Simulation summary

## Ag2Cd (C2/c), spin-orbit: if heavy
phonons alone in r²SCAN, at 300 K results
r2SCAN electron-phonon resistivity at 300 K, SOC-corrected where applicable: 4.18 μΩ·cm
electron mean free path λ at 300 K (r2SCAN, with any SOC correction): 26.2 nm

## rhombohedral TiScN2 (R-3m), spin-orbit: if heavy
phonons alone in r²SCAN, at 300 K results
r2SCAN electron-phonon resistivity at 300 K, SOC-corrected where applicable: 14.99 μΩ·cm
electron mean free path λ at 300 K (r2SCAN, with any SOC correction): 6.9 nm

## trigonal Zr2MgN3 (P-3m1), spin-orbit: if heavy
phonons alone in r²SCAN, at 300 K results
r2SCAN electron-phonon resistivity at 300 K, SOC-corrected where applicable: 64.76 μΩ·cm
electron mean free path λ at 300 K (r2SCAN, with any SOC correction): 2.9 nm

## hexagonal Rh4Ru7Li (P-6m2), spin-orbit: if heavy
phonons alone in r²SCAN, at 300 K results
r2SCAN electron-phonon resistivity at 300 K, SOC-corrected where applicable: 10.80 μΩ·cm
electron mean free path λ at 300 K (r2SCAN, with any SOC correction): 6.5 nm

## orthorhombic AlCr6Si2B6 (Cmmm), spin-orbit: if heavy
phonons alone in r²SCAN, at 300 K results
r2SCAN electron-phonon resistivity at 300 K, SOC-corrected where applicable: 14.34 μΩ·cm